At the r²SCAN level, Sc(IO3)3 in R-3 shows an electronic contribution to the dielectric constant of 3.98.
At the r²SCAN level, Sr$_{2}$La$_{2}$Fe$_{4}$O$_{11}$ in Amm2, #38 shows a ρ of 5.93 g/cm^3.